Calculated properties

We ran r²SCAN with HSE06 band edges on F on Se's site in Cu2In2Se3S in C2 (site 2a at 0 0.77 0, in the growth that favours it most) and found that its E<sub>form</sub> at the VBM (q = +1) is 0.50 eV, its E<sub>form</sub> at the VBM (q = 0) is 1.37 eV and its E<sub>form</sub> at the VBM (q = -1) is 2.46 eV.
We ran DFT-r2SCAN on Pd<sub>2</sub>InBi in P4/mmm, No. 123 and found that its interband imaginary permittivity ε″ at 0.5 eV is 36, its interband imaginary permittivity ε″ at 0.75 eV is 29, its interband imaginary permittivity ε″ at 1 eV is 19, its interband imaginary permittivity ε″ at 1.25 eV is 23, its interband imaginary permittivity ε″ at 1.5 eV is 25 and its interband imaginary permittivity ε″ at 2 eV is 26.
We ran DFT-r2SCAN on RbLiCuP in P2<sub>1</sub>/m, No. 11 and found that its m<sub>e</sub>* is 0.33 m_e.
We ran r²SCAN with HSE06's shift on amorphous As23Te68S9 (remark: a learned potential made the glass; this method failed a lab check: Tauc gap, between like materials) and found that its theoretical E<sub>Tauc</sub> is 0.576 eV.
We ran PBEsol+SOC on Ni substituting for Li in LiCaSb in Pnma (1 in 8) (remark: doubtful) and found that its cell spin magnetic moment is 0.209 μB, its largest single-site spin moment (m<sub>max</sub>) is 0.100 μB and its largest absolute orbital contribution to an atom's magnetic moment is 0.001 μB.
We ran GW (G₀W₀@HSE06) on Na<sub>2</sub>HgZnBr<sub>4</sub> in I-42m, No. 121 and found that its theoretical bandgap is 5.38 eV.
When Ru<sub>2</sub>ZnSi<sub>2</sub> in P4/mbm, No. 127 is calculated with DFT-r2SCAN, the magnitude of C<sub>Q</sub>(Zn) is 33.7 MHz, the position of the highest-frequency peak in the zinc NQR spectrum is 10.1 MHz, the main component V<sub>zz</sub> of the EFG tensor at Si is -3.19 ×10²¹ V/m² and the EFG asymmetry parameter η at the Si site is 0.12.
When Rh5Mn in P-3m1 is calculated with DFT-PBEsol (remark: without LO-TO splitting), the highest Γ-point phonon frequency is 292 cm⁻¹.
We ran r²SCAN + SOC on holes in RbSn2Cl5 in I4/mcm and found that its thermopower at 900 K for a doping level of 1e+18 cm⁻³ is 761 μV/K, its thermopower at 900 K for a doping level of 1e+19 cm⁻³ is 563 μV/K, its thermopower at 900 K for a doping level of 1e+20 cm⁻³ is 364 μV/K and its thermopower at 900 K for a doping level of 1e+21 cm⁻³ is 166 μV/K.
When a La atom occupying a Sr lattice site in Sr<sub>4</sub>SbAsO in I4mm, No. 107 (site 4b at 0 0.5 0.16) is calculated with DFT-HSE06, the (0/+1) defect level above the top of the valence band is 1.73 eV and the (0/+1) defect level below the bottom of the conduction band is 0.01 eV.
When Cl on O's site in MoO3 in Pna21 (site 4a at 0.25 0.27 0.04, in the growth that favours it most) is calculated with r²SCAN with HSE06 band edges (remark: further charges may be stable), the defect formation energy E^f for a mid-gap Fermi level is 0.52 eV.
We ran r²SCAN+U on CaCr<sub>2</sub>O<sub>4</sub> in Cmcm, No. 63 and found that its main component V<sub>zz</sub> of the EFG tensor at Ca is 3.39 ×10²¹ V/m², its EFG asymmetry parameter η at the Ca site is 0.17, its magnitude of C<sub>Q</sub>(Ca) is 3.34 MHz, its position of the highest-frequency peak in the calcium NQR spectrum is 0.715 MHz, its main component V<sub>zz</sub> of the EFG tensor at Cr is -5.38 ×10²¹ V/m² and its EFG asymmetry parameter η at the Cr site is 0.28.
When WC-type MoP is calculated with the RPA on formation and cohesion (on r²SCAN's orbitals), the formation energy in the random phase approximation is -0.67 eV/atom and the cohesive energy E<sub>coh</sub> from ACFDT-RPA is 5.51 eV/atom.
We ran DFT-r2SCAN on MgRhPtAl in F-43m, No. 216 and found that its DOS at the Fermi level (SOC included) is 0.39 per eV per atom and its cohesive energy with SOC is 4.88 eV/atom.
When CoSiC<sub>4</sub>O<sub>4</sub>F<sub>3</sub> in Cmce, No. 64 is calculated with r²SCAN+U+rVV10, the average Bader volume per Co atom is 12.0 Å^3, the average Bader volume per Si atom is 5.5 Å^3, the average Bader volume per C atom is 10.6 Å^3, the average Bader volume per O atom is 19.6 Å^3 and the average Bader volume per F atom is 17.6 Å^3.
When YbIr6Si4 in P-6m2 is calculated with DFT-r2SCAN, the theoretical SOC-corrected band gap is 0.00 eV.
When an a-Tm<sub>0.9</sub>Ti<sub>0.1</sub>O<sub>1.55</sub>/GaN gate stack is calculated with r²SCAN with hybrid band edges (remark: a learned potential made the glass; 4f levels left out), the valence band offset (barrier for holes) is 1.15 eV.
When La<sub>2</sub>Au<sub>2</sub>In<sub>3</sub> in C2/m, No. 12 is calculated with DFT-r2SCAN, the partial DOS of La 5d states at E<sub>F</sub> per eV and La atom is 0.99, the partial DOS of La 4f states at E<sub>F</sub> per eV and La atom is 0.11, the partial DOS of Au 5d states at E<sub>F</sub> per eV and Au atom is 0.10, the partial DOS of In 5s states at E<sub>F</sub> per eV and In atom is 0.055 and the partial DOS of In 5p states at E<sub>F</sub> per eV and In atom is 0.53.
When the (100) surface of CaCdSe<sub>2</sub> in Pmn2<sub>1</sub>, No. 31 is calculated with r²SCAN+rVV10, the E<sub>surf</sub> is 0.52 J/m2.
We ran DFT-r2SCAN on CaPtO<sub>3</sub> in Pnma, No. 62 and found that its calcium phonon band centre is 235 cm⁻¹, its platinum phonon band centre is 186 cm⁻¹ and its oxygen phonon band centre is 438 cm⁻¹.
When FrMnF<sub>4</sub> in P4/n, No. 85 is calculated with r²SCAN+U, the mean Bader charge on francium atoms is 0.95 e, the mean Bader charge on manganese atoms is 2.04 e and the mean Bader charge on fluorine atoms is -0.75 e.
We ran DFT-HSE06 on a native O interstitial in MgGa<sub>4</sub>O<sub>7</sub> in C2/c, No. 15 and found that its (+1/+2) defect level above the top of the valence band is 0.54 eV, its (+1/+2) defect level below the bottom of the conduction band is 3.97 eV, its (0/+1) defect level above the top of the valence band is 1.78 eV, its (0/+1) defect level below the bottom of the conduction band is 2.73 eV, its (−1/0) defect level above the top of the valence band is 2.85 eV and its (−1/0) defect level below the bottom of the conduction band is 1.66 eV.
We ran DFT-r2SCAN on Y<sub>4</sub>Cu<sub>4</sub>O<sub>4</sub>Se<sub>3</sub>S in I4mm, No. 107 and found that its average volume per atom is 16.1 Å³/atom.
We ran DFT-r2SCAN on Ga<sub>2</sub>S<sub>3</sub> in Imm2, No. 44 (at 300 K) and found that its frequency ω at which the normalized cumulative κ<sub>L</sub> of 100 nm grains reaches 50% is 75 cm⁻¹ and its frequency ω at which the normalized cumulative κ<sub>L</sub> of 100 nm grains reaches 90% is 136 cm⁻¹.